Calculated properties

| Crystal | Space group | Method | Remark | Result |
|---|---|---|---|---|
| DyCu2Ga2 | P4/nmm | DFT-r2SCAN | 4f moments left out | total spin moment 0.00 μB per formula unit |
| Cr2AlTl2Te6 | #12 | r²SCAN+rVV10 | - | net moment 5.6 μB/formula unit |
| AlCo2Ta2 | #127 | DFT-r2SCAN | - | net moment 0.00 μB/formula unit |
| In15Co2Eu3 | #127 | DFT-r2SCAN | - | total spin moment 0.00 μB/formula unit |
| CoPd2Pt | Cm | TPSS | another spin order may be lower | total magnetic moment 2.94 μB per formula unit |
| Sn3Ba2O8 | #12 | DFT-r2SCAN | - | magnetic moment 0.00 μB per formula unit |
| BaSF | #12 | DFT-r2SCAN | - | magnetic moment per formula unit 0.00 μB |
| Lu3PtNi3Cd8 | Fm-3m | DFT-PBE | - | total magnetic moment per formula unit 0.00 μB |
| MnPt2Ga | P4/mmm | r²SCAN-L | not the ground state | magnetic moment 4.20 μB per formula unit |
| Rh5V2Ge | #123 | DFT-r2SCAN | - | magnetic moment per formula unit 0.00 μB |
| Pt2CoZr | #139 | v2-sregTM | - | magnetic moment 1.64 μB per formula unit |
| ZnAu2IrBa8 | #10 | DFT-r2SCAN | - | net magnetic moment per formula unit 0.00 μB |
| Ni2WC8N8 | #140 | DFT-r2SCAN | - | net magnetic moment per formula unit 0.00 μB |
| CA2 | #15 | r²SCAN+rVV10 | - | net moment 0.00 μB/formula unit |
| Ag2O9S2 | #109 | DFT-r2SCAN | - | total spin moment 0.00 μB/formula unit |
| BeSc2As | #59 | DFT-PBEsol | - | total spin moment 0.00 μB per formula unit |